Mn2HfTe4 (C2/m, monoclinic) was studied in r²SCAN+rVV10, where its phonon entropy at 50 K equals 49.7 J/(mol K), its phonon entropy at 100 K equals 128.8 J/(mol K), its phonon entropy at 200 K equals 235.9 J/(mol K), its phonon entropy at 298 K equals 303.1 J/(mol K), its phonon entropy at 600 K equals 422.8 J/(mol K) and its phonon entropy at 1000 K equals 511.7 J/(mol K).
Ni2Te3 (R-3m, rhombohedral) (under 4.5 GPa) was studied in PBEsol+DMFT (remark: doubtful: the run may have ended in a false, metastable or unconverged electronic or spin state), where its electronic specific heat coefficient Cel/T equals 4.975 mJ/(mol K²).
Within r2SCAN, Ti4Pt2O (Fd-3m, cubic) is found to have a formation energy relative to the convex hull of 0.0 meV/atom, an E_coh of 6.18 eV per atom, a density of states at the Fermi energy of 0.76 per eV per atom, a γ_band of 12.60 mJ/(mol K²), a crystallographic density Dx of 9.94 g/cm3 and a heat of formation with spin-orbit effects included of -1.475 eV per atom.
Sc4In3Si (Pmm2, orthorhombic) was studied in r2SCAN, where its formation energy relative to the convex hull equals 138 meV/atom, its E_coh equals 3.99 eV per atom, its density of states at the Fermi energy equals 0.82 per eV per atom, its γ_band equals 15.44 mJ/(mol K²) and its crystallographic density Dx equals 5.05 g/cm3.
ordered Mg0.5Zn0.5S (I-42d, tetragonal) was studied in r2SCAN, where its Cv (T = 50 K) equals 10.0 J/(mol K), its Cv (T = 100 K) equals 23.4 J/(mol K), its Cv (T = 200 K) equals 38.8 J/(mol K), its Cv (T = 298 K) equals 44.2 J/(mol K), its Cv (T = 600 K) equals 48.4 J/(mol K) and its Cv (T = 1000 K) equals 49.4 J/(mol K).
Within r2SCAN, Ga4As3N (P-43m, cubic) is found to have a Cv (T = 50 K) of 45.6 J/(mol K), a Cv (T = 100 K) of 103.2 J/(mol K), a Cv (T = 200 K) of 160.0 J/(mol K), a Cv (T = 298 K) of 179.2 J/(mol K), a Cv (T = 600 K) of 193.6 J/(mol K) and a Cv (T = 1000 K) of 197.6 J/(mol K).
wurtzite-derived Mg2PN3 was studied in PET-OMAD-S (machine-learned potential), where its mean coefficient of linear thermal expansion at room temperature equals 4.105 ×10⁻⁶ K⁻¹, its heat-capacity-weighted average of the mode Grüneisen parameters at room temperature equals 0.747, its heat capacity Cp at room temperature equals 97.20 J/(mol K) and its S at 298.15 K equals 77.34 J/(mol K).
hcp Ca (P63/mmc) was studied in PBEsol, where its mean coefficient of linear thermal expansion at room temperature equals 19.33 ×10⁻⁶ K⁻¹, its heat-capacity-weighted average of the mode Grüneisen parameters at room temperature equals 1.020, its heat capacity Cp at room temperature equals 25.66 J/(mol K) and its S at 298.15 K equals 42.65 J/(mol K). Experiment gives Ca (Fm-3m) a linear thermal expansion coefficient of 22.5 10⁻⁶/K (298 K) and a Grüneisen parameter of 1.09 (298 K, heat capacity taken from Debye model, expansion and bulk modulus). Experiment gives Ca (fcc, Fm-3m) a heat capacity of 25.2 J/(mol K) and a standard entropy of 9.95 cal/(mol K).
TaRh4 (I4/mmm, tetragonal) was studied in PBEsol+DMFT, where its electronic specific heat coefficient Cel/T equals 15.780 mJ/(mol K²).
Within r2SCAN, Ba4Ta2WO12 (R3m, rhombohedral) is found to have a phonon entropy at 50 K of 44 J/(mol K), a phonon entropy at 100 K of 141 J/(mol K), a phonon entropy at 200 K of 321 J/(mol K), a phonon entropy at 298 K of 462 J/(mol K), a phonon entropy at 600 K of 752 J/(mol K) and a phonon entropy at 1000 K of 984 J/(mol K).
Within r2SCAN, KHg2-type SrAl2 is found to have a formation energy relative to the convex hull of 0.0 meV/atom, an E_coh of 3.29 eV per atom, a density of states at the Fermi energy of 0.17 per eV per atom, a γ_band of 1.23 mJ/(mol K²) and a crystallographic density Dx of 3.12 g/cm3. As measured, SrAl2 (Imma) has a density of 3.12 g/cm³ (orthorhombic).
Within PBEsol+DMFT, the (110) surface of ZrRhZnIn (F-43m) (4.6 Å film) is found to have an electronic specific heat coefficient Cel/T of 9.556 mJ/(mol K²).
Within PBEsol+DMFT, a (100) film of CaFe2SiP (about 8 Å thick) is found to have an electronic specific heat coefficient Cel/T of 46.715 mJ/(mol K²).
La4N3F (Cmmm, orthorhombic) was studied in r²SCAN+rVV10, harmonic, at constant volume, where its CV(298 K) from r2SCAN harmonic phonons equals 182.4 J/(mol K).
Within r²SCAN+U, hexagonal FeInO3 (P63/mmc) is found to have a phonon entropy at 50 K of 5.0 J/(mol K), a phonon entropy at 100 K of 21.0 J/(mol K), a phonon entropy at 200 K of 60.0 J/(mol K), a phonon entropy at 298 K of 94.5 J/(mol K), a phonon entropy at 600 K of 170.5 J/(mol K) and a phonon entropy at 1000 K of 231.5 J/(mol K).
SiBNH glass (atomic ratio Si:B:N:H = 50:10:13:27, 1.971 g/cc) was studied in r²SCAN+rVV10 (remark: a learned potential made the glass), where its vibrational entropy at room temperature equals 1.68 k_B per atom and its zero-point energy (ZPE) equals 121 meV/atom.
Sc3NiC4 (Immm, orthorhombic) was studied in r2SCAN, where its Eliashberg coupling constant λ equals 0.27, its proportion of the total e-ph coupling strength λ carried by the three lowest-lying branches equals 16 %, its SC transition temperature (Tc) equals 0.00 K, its Tc^aniso equals 0.00 K, its electronic specific heat coefficient γ including electron-phonon enhancement equals 5.2 mJ/(K² mol of formula units) and its DOS at EF summed over both spin channels equals 0.22 per eV per atom. Experimentally, Sc3NiC4 (Immm) has a Sommerfeld coefficient of 7.704 mJ/(mol K²) (specific heat).
Within r²SCAN, harmonic, at constant volume, Si2ON2 (Cmc2_1, orthorhombic) is found to have a CV(298 K) from r2SCAN harmonic phonons of 67.5 J/(mol K).
Within r²SCAN+rVV10, harmonic, at constant volume, CuIn3Se5 (P2_1, monoclinic) is found to have a CV(298 K) from r2SCAN harmonic phonons of 215.1 J/(mol K).
Within r2SCAN, Sc6C2AsSe3 (C2/m) is found to have a formation energy relative to the convex hull of 22 meV/atom, an E_coh of 5.65 eV per atom, a density of states at the Fermi energy of 0.22 per eV per atom, a γ_band of 6.2 mJ/(mol K²) and a crystallographic density Dx of 4.72 g/cm3.
Within r2SCAN, BaAg2Ta2O7 (I4/mmm, tetragonal) is found to have a phonon entropy at 50 K of 47 J/(mol K), a phonon entropy at 100 K of 114 J/(mol K), a phonon entropy at 200 K of 233 J/(mol K), a phonon entropy at 298 K of 325 J/(mol K), a phonon entropy at 600 K of 512 J/(mol K) and a phonon entropy at 1000 K of 660 J/(mol K).
NiBiSb (Pmn2_1, orthorhombic) was studied in r2SCAN, where its formation energy relative to the convex hull equals 83 meV/atom, its E_coh equals 3.25 eV per atom, its density of states at the Fermi energy equals 0.46 per eV per atom, its γ_band equals 3.24 mJ/(mol K²), its crystallographic density Dx equals 9.57 g/cm3 and its heat of formation with spin-orbit effects included equals -0.059 eV per atom.
TiSi (Cmmm, orthorhombic) was studied in PBEsol+DMFT, where its electronic specific heat coefficient Cel/T equals 2.630 mJ/(mol K²).
Hf6O (R-3, rhombohedral) was studied in r2SCAN, where its Cv (T = 50 K) equals 63.0 J/(mol K), its Cv (T = 100 K) equals 119.0 J/(mol K), its Cv (T = 200 K) equals 152.6 J/(mol K), its Cv (T = 298 K) equals 163.8 J/(mol K), its Cv (T = 600 K) equals 171.5 J/(mol K) and its Cv (T = 1000 K) equals 173.6 J/(mol K).
Within r2SCAN, LaCoP (P63/mmc) is found to have a formation energy relative to the convex hull of 195 meV/atom, an E_coh of 5.03 eV per atom, a density of states at the Fermi energy of 0.66 per eV per atom, a γ_band of 4.65 mJ/(mol K²) and a crystallographic density Dx of 6.63 g/cm3.
Within PBEsol+DMFT, ZrNiSi (P4/nmm) is found to have an electronic specific heat coefficient Cel/T of 4.608 mJ/(mol K²).
Within r2SCAN, NbMnCoGa (I-4m2) is found to have a formation energy relative to the convex hull of 183 meV/atom, an E_coh of 4.46 eV per atom, a density of states at the Fermi energy of 0.60 per eV per atom, a γ_band of 5.68 mJ/(mol K²) and a crystallographic density Dx of 8.42 g/cm3.
WNi3Pd2 (Cmmm, orthorhombic) was studied in r2SCAN, where its formation energy relative to the convex hull equals 87 meV/atom, its E_coh equals 5.01 eV per atom, its density of states at the Fermi energy equals 0.55 per eV per atom, its γ_band equals 7.80 mJ/(mol K²), its crystallographic density Dx equals 12.41 g/cm3 and its heat of formation with spin-orbit effects included equals 0.012 eV per atom.
CoIn2Ni2 (I4mm, tetragonal) was studied in PBEsol+DMFT, where its electronic specific heat coefficient Cel/T equals 23.745 mJ/(mol K²).
Within r²SCAN, harmonic, Ca2Pd4As3 (I-4m2, tetragonal) is found to have a first phonon band gap edge ratio from r2SCAN (upper/lower, 1 when there is no gap) of 1, a zero-point energy (r2SCAN) of 26.4 meV/atom and an entropy of lattice vibrations at 298 K at the r2SCAN level of 344.7 J/(mol K).
Mg6ZnBe5Si6O24 (P1, triclinic) was studied in r²SCAN, quasi-harmonic to first order, at constant pressure, with the electrons' part, if any, where its r2SCAN isobaric heat capacity at room temperature equals 655 J/(mol K).
Within r2SCAN, ordered LaRh2Sb0.5As1.5 (P-4m2, tetragonal) is found to have a formation energy relative to the convex hull of 62 meV/atom, an E_coh of 5.07 eV per atom, a density of states at the Fermi energy of 0.53 per eV per atom, a γ_band of 6.30 mJ/(mol K²), a crystallographic density Dx of 8.86 g/cm3 and a heat of formation with spin-orbit effects included of -0.987 eV per atom.